r2SCAN run on SrAu6Al (R-3m) finished: interband ε_2 at 0.5 eV = 88, interband ε_2 at 0.75 eV = 45, interband ε_2 at 1 eV = 24, interband ε_2 at 1.25 eV = 22, interband ε_2 at 1.5 eV = 21, interband ε_2 at 2 eV = 21
HSE06 run on Mn₂SnSe₄ (#65), in the Mn₂SnS₄ lattice (remark: doubtful) finished: calculated bandgap energy = 0.3 eV
HSE06 run on Cs₂LiNbSe₄ (#70) finished: calculated E_g (direct) = 2.69 eV, calculated E_gap with SO coupling = 2.68 eV
HSE06 run on KNa₂SnF₈ (#10) finished: size of the largest magnetic moment inside any fluorine atomic sphere = 0.48 μ_B
r2SCAN run on CaYCu₁₀ (#47) finished: zz component of the Ca electric-field-gradient tensor in its principal axis system = 2.88 ×10²¹ V/m², EFG asymmetry parameter η at the Ca site = 0.16, size of the Ca NMR quadrupolar coupling C_Q = 2.84 MHz, highest Ca NQR frequency = 0.608 MHz, zz component of the Y electric-field-gradient tensor in its principal axis system = 6.64 ×10²¹ V/m², EFG asymmetry parameter η at the Y site = 0.15
rigid-ion Morse (force field) run on zinc silicate (#55) finished: lowest zone-center optical phonon frequency (negative if imaginary) = 98.88 cm^-1
PBEsol run on Lu3MnFeSb3O14 (R-3m) (remark: not the ground state) finished: cell volume per atom = 12 Å³/atom
r2SCAN run on K₂CdPt₂O₆ (#12) finished: bulk modulus B = 87 GPa
r2SCAN run on Ti₃NbAl₂ (#164) finished: elastic constant C11 = 232 GPa, elastic constant C12 = 91.9 GPa, elastic constant C13 = 77.1 GPa, elastic constant C33 = 213 GPa, elastic constant C44 = 65.2 GPa, elastic constant C14 = 6.8 GPa
r2SCAN run on BaNi₄Sb₂ (#166) finished: reflectivity at 450 nm = 38 %, reflectivity at 550 nm = 41 %, reflectivity at 633 nm = 53 %, reflectivity at 650 nm = 54 %
r2SCAN+rVV10 run on PbSnBr₄ (#10) finished: energy above hull (E_hull) = 48 meV per atom, cohesive energy E_c = 2.98 eV per atom, density = 5.19 g/cm³, formation energy E_f calculated with spin–orbit coupling (SOC) = -0.843 eV per atom
r2SCAN+rVV10 run on CuF3 (C2/m), -0.8% biaxial strain in the (001) plane finished: maximum local spin moment = 1.206 μ_B, strain energy per atom = 0.743 meV per atom, mean in-plane stress (negative in compression) = -1.272 GPa
r2SCAN+SOC run on Nb₂Si (#140), (101) surface plane, t_film = 3.9 Å finished: E_vac − E_F = 4.0 eV
optB86b-vdW run on HgCd₃S₂Se₂ (#160) finished: formation energy per atom = -0.5 eV per atom
r2SCAN run on TaCr₂Mn (#216), (111) in-plane biaxial strain of +1.2% finished: lowest zone-center optical phonon frequency (negative if imaginary) = 220.8 cm^-1
r2SCAN run on SrCa₃O₄ (#221) finished: upper limit of the phonon spectrum = 545 cm^-1, maximum ω_LO(Γ) = 545 cm^-1, average phonon wavenumber = 267 cm^-1, Debye temperature from the mean phonon frequency = 513 K, widest gap in the phonon density of states = 64 cm^-1, vibrational zero-point energy = 49.7 meV per atom
r2SCAN run on Y₄GaCTe (#63) finished: zz component of the Ga electric-field-gradient tensor in its principal axis system = -2.76 ×10²¹ V/m², EFG asymmetry parameter η at the Ga site = 0.13, size of the Ga NMR quadrupolar coupling C_Q = 11.4 MHz, highest Ga NQR frequency = 5.73 MHz, zz component of the C electric-field-gradient tensor in its principal axis system = 0.96 ×10²¹ V/m², EFG asymmetry parameter η at the C site = 0.06
HSE06 run on Na₂PtBr₄ (#139) finished: calculated bandgap energy = 2.7 eV
r2SCAN+U run on MgFeTiO₄ (#91) finished: energy above hull (E_hull) = 4 meV per atom, density = 4.17 g/cm³
HSE06 run on AlGaNAs (Pmm2), Pmm2 order with 67% unlike pairs finished: density of states within about 0.4 eV of the Fermi energy = 0.069 states/eV per atom
r2SCAN run on TmNiGa (#62) finished: average Bader volume of Tm = 15.3 Å^3, average Bader volume of Ni = 17.7 Å^3, average Bader volume of Ga = 18.1 Å^3
PBEsol run on In₃NAs₂ (#156), (101̄0) in-plane biaxial strain of -1% finished: cell volume per atom = 23 Å³/atom
r2SCAN+U shifted to the HSE06 gap run on ZnCoCm₂O₆ (#148) finished: long-wavelength limit of the optical refractive index n_∞ = 2.58, ion-clamped dielectric constant = 6.67, n at 589 nm = 2.84, birefringence in the long-wavelength limit = 0.059, Δn at 589 nm = 0.071, absorption threshold for vertical transitions at α = 1 μm⁻¹ = 2.76 eV
r2SCAN run on Ca₂Ni₄AlGe₃ (#115) finished: N_3d(E_F) of Ca in states/(eV·Ca atom) = 0.42, N_3d(E_F) of Ni in states/(eV·Ni atom) = 0.67, N_3p(E_F) of Al in states/(eV·Al atom) = 0.46, N_4s(E_F) of Ge in states/(eV·Ge atom) = 0.042, N_4p(E_F) of Ge in states/(eV·Ge atom) = 0.50